{"compound": "CsTlY2S4", "space_group": "P-6m2", "system": "at 300 K", "method": "r²SCAN+rVV10", "median mean free path of heat carriers [nm]": 11, "median group velocity of heat-carrying phonons [km s⁻¹]": 2.2, "median τph (heat carriers) [ps]": 5.7}
{"compound": "half-Heusler lithium zinc arsenide", "space_group": "F4̄3m", "system": "temp. 300 K", "method": "r²SCAN", "median mean free path of heat carriers [nm]": 25, "median group velocity of heat-carrying phonons [km s⁻¹]": 2.5, "median τph (heat carriers) [ps]": 9.4}
{"compound": "KNd2NbO6", "space_group": "C2/m", "system": "at 300 K", "method": "r²SCAN", "median mean free path of heat carriers [nm]": 39, "median group velocity of heat-carrying phonons [km s⁻¹]": 2.8, "median τph (heat carriers) [ps]": 12}
{"compound": "MgMnO₃ ilmenite", "system": "temp. 300 K", "method": "r²SCAN+U", "median mean free path of heat carriers [nm]": 59, "median group velocity of heat-carrying phonons [km s⁻¹]": 4.6, "median τph (heat carriers) [ps]": 12}
{"compound": "sodium orthothiostannate", "space_group": "P4̄2₁c", "system": "temp. 300 K", "method": "r²SCAN", "median mean free path of heat carriers [nm]": 11, "median group velocity of heat-carrying phonons [km s⁻¹]": 2.0, "median τph (heat carriers) [ps]": 4.7}
{"compound": "NiCoFeO₄", "space_group": "Imma", "system": "temp. 300 K", "method": "r²SCAN+U", "median mean free path of heat carriers [nm]": 160, "median group velocity of heat-carrying phonons [km s⁻¹]": 3.9, "median τph (heat carriers) [ps]": 37}
{"compound": "Ca₂Ge₃O₈", "space_group": "C2/m", "system": "temp. 600 K", "method": "r²SCAN", "median mean free path of heat carriers [nm]": 19, "median group velocity of heat-carrying phonons [km s⁻¹]": 4.0, "median τph (heat carriers) [ps]": 3.6}
{"compound": "L12 TaIr3", "space_group": "Pm-3m", "system": "at 300 K", "method": "r²SCAN", "median mean free path of heat carriers [nm]": 61, "median group velocity of heat-carrying phonons [km s⁻¹]": 1.9, "median τph (heat carriers) [ps]": 35}
{"compound": "FeAlTeO6", "space_group": "P-31c", "system": "at 600 K", "method": "r²SCAN+U", "median mean free path of heat carriers [nm]": 18, "median group velocity of heat-carrying phonons [km s⁻¹]": 4.0, "median τph (heat carriers) [ps]": 4.0}
{"compound": "C15 NbCo₂", "space_group": "Fd3̄m", "system": "temp. 600 K", "method": "r²SCAN", "median mean free path of heat carriers [nm]": 9.3, "median group velocity of heat-carrying phonons [km s⁻¹]": 2.2, "median τph (heat carriers) [ps]": 5.1}
{"compound": "Gd4Zr3O12", "space_group": "P-1", "system": "at 300 K", "method": "r²SCAN", "median mean free path of heat carriers [nm]": 66, "median group velocity of heat-carrying phonons [km s⁻¹]": 3.1, "median τph (heat carriers) [ps]": 17}
{"compound": "Si₃As₄", "space_group": "P4̄3m", "system": "temp. 600 K", "method": "r²SCAN", "median mean free path of heat carriers [nm]": 44, "median group velocity of heat-carrying phonons [km s⁻¹]": 2.5, "median τph (heat carriers) [ps]": 15}
{"compound": "In₂MoSbO₈", "space_group": "Cmmm", "system": "temp. 300 K", "method": "r²SCAN+U", "median mean free path of heat carriers [nm]": 57, "median group velocity of heat-carrying phonons [km s⁻¹]": 3.6, "median τph (heat carriers) [ps]": 14}
{"compound": "SrCr4Se8", "space_group": "R-3m", "system": "at 600 K", "method": "r²SCAN+rVV10", "median mean free path of heat carriers [nm]": 14, "median group velocity of heat-carrying phonons [km s⁻¹]": 2.0, "median τph (heat carriers) [ps]": 6.3}
{"compound": "hexagonal molybdenum monophosphide", "system": "temp. 600 K", "method": "r²SCAN", "median mean free path of heat carriers [nm]": 43, "median group velocity of heat-carrying phonons [km s⁻¹]": 3.9, "median τph (heat carriers) [ps]": 11}
{"compound": "LaYO₂(O₂)", "space_group": "Cm", "system": "temp. 300 K", "method": "r²SCAN", "median mean free path of heat carriers [nm]": 33, "median group velocity of heat-carrying phonons [km s⁻¹]": 3.1, "median τph (heat carriers) [ps]": 9.9}
{"compound": "IrWO₆", "space_group": "P2₁/c", "system": "temp. 300 K", "method": "r²SCAN", "median mean free path of heat carriers [nm]": 18, "median group velocity of heat-carrying phonons [km s⁻¹]": 4.3, "median τph (heat carriers) [ps]": 4.0}
{"compound": "Mg₃Hf₂ZrN₆", "space_group": "C2/m", "system": "temp. 300 K", "method": "r²SCAN", "median mean free path of heat carriers [nm]": 80, "median group velocity of heat-carrying phonons [km s⁻¹]": 4.1, "median τph (heat carriers) [ps]": 18}
{"compound": "Ti₂S", "space_group": "Pnnm", "system": "temp. 300 K", "method": "r²SCAN", "median mean free path of heat carriers [nm]": 41, "median group velocity of heat-carrying phonons [km s⁻¹]": 3.8, "median τph (heat carriers) [ps]": 9.9}
{"compound": "double perovskite Sr₂ScTaO₆", "space_group": "P2₁/c", "system": "temp. 300 K", "method": "r²SCAN", "median mean free path of heat carriers [nm]": 18, "median group velocity of heat-carrying phonons [km s⁻¹]": 2.9, "median τph (heat carriers) [ps]": 5.6}
{"compound": "magnesium orthogermanate", "space_group": "Imma", "system": "temp. 600 K", "method": "r²SCAN", "median mean free path of heat carriers [nm]": 35, "median group velocity of heat-carrying phonons [km s⁻¹]": 4.6, "median τph (heat carriers) [ps]": 7.0}
{"compound": "CuPtTeO₆", "space_group": "C2/c", "system": "temp. 300 K", "method": "r²SCAN", "median mean free path of heat carriers [nm]": 45, "median group velocity of heat-carrying phonons [km s⁻¹]": 2.9, "median τph (heat carriers) [ps]": 14}
{"compound": "AlSiS", "space_group": "R3̄m", "system": "temp. 600 K", "method": "r²SCAN+rVV10", "median mean free path of heat carriers [nm]": 34, "median group velocity of heat-carrying phonons [km s⁻¹]": 3.3, "median τph (heat carriers) [ps]": 9.4}
{"compound": "AgBiO2", "space_group": "P21/m", "system": "at 600 K", "method": "r²SCAN+rVV10", "median mean free path of heat carriers [nm]": 9.0, "median group velocity of heat-carrying phonons [km s⁻¹]": 1.8, "median τph (heat carriers) [ps]": 5.6}
{"compound": "Ba₄In₂Te₂Se₅", "space_group": "P4/mbm", "system": "temp. 600 K", "method": "r²SCAN+rVV10", "median mean free path of heat carriers [nm]": 9.5, "median group velocity of heat-carrying phonons [km s⁻¹]": 1.7, "median τph (heat carriers) [ps]": 5.6}
{"compound": "SrLa₂S₂F₄", "space_group": "I4/mmm", "system": "temp. 300 K", "method": "r²SCAN", "median mean free path of heat carriers [nm]": 25, "median group velocity of heat-carrying phonons [km s⁻¹]": 2.8, "median τph (heat carriers) [ps]": 7.5}
{"compound": "trizinc diarsenate", "space_group": "P2₁/c", "system": "temp. 300 K", "method": "r²SCAN", "median mean free path of heat carriers [nm]": 6.7, "median group velocity of heat-carrying phonons [km s⁻¹]": 2.3, "median τph (heat carriers) [ps]": 3.2}
{"compound": "pyrite-type MgSe₂", "system": "temp. 600 K", "method": "r²SCAN", "median mean free path of heat carriers [nm]": 17, "median group velocity of heat-carrying phonons [km s⁻¹]": 2.0, "median τph (heat carriers) [ps]": 8.7}
{"compound": "erbium vanadate", "space_group": "I4₁/amd", "system": "temp. 300 K", "method": "r²SCAN", "median mean free path of heat carriers [nm]": 33, "median group velocity of heat-carrying phonons [km s⁻¹]": 2.9, "median τph (heat carriers) [ps]": 10}
{"compound": "AgMg(CO₃)₂", "space_group": "P1̄", "system": "temp. 300 K", "method": "r²SCAN", "median mean free path of heat carriers [nm]": 23, "median group velocity of heat-carrying phonons [km s⁻¹]": 2.9, "median τph (heat carriers) [ps]": 6.6}
{"compound": "GdCuO3", "space_group": "Pnma", "system": "at 300 K", "method": "r²SCAN", "median mean free path of heat carriers [nm]": 48, "median group velocity of heat-carrying phonons [km s⁻¹]": 2.7, "median τph (heat carriers) [ps]": 17}
{"compound": "Cs₃BP₂", "space_group": "C2/c", "system": "temp. 300 K", "method": "r²SCAN+rVV10", "median mean free path of heat carriers [nm]": 17, "median group velocity of heat-carrying phonons [km s⁻¹]": 1.4, "median τph (heat carriers) [ps]": 11}